With DFT (r2SCAN), we obtain for orthorhombic ZnBe4S2Se3 (Imm2, #44) a lowest optical phonon at the zone centre (negative if imaginary) of 72.97 cm⁻¹, a mean electronic relative permittivity of 5.496 and a long-wavelength refractive index (mean over directions) of 2.344.
With DFT (r2SCAN), we obtain for tetragonal ScCo2Ag (P4/mmm, #123) a lowest optical phonon at the zone centre (negative if imaginary) of 137.6 cm⁻¹.
Calculations on orthorhombic KScTi2O6 (Imm2, #44) with SevenNet-0 (machine-learned potential) yield a lowest optical phonon at the zone centre (negative if imaginary) of -155.5 cm⁻¹.
Calculations on tetragonal ZnSnSb2 (I-42d, #122) with DFT-LDA yield a lowest optical phonon at the zone centre (negative if imaginary) of 47.80 cm⁻¹.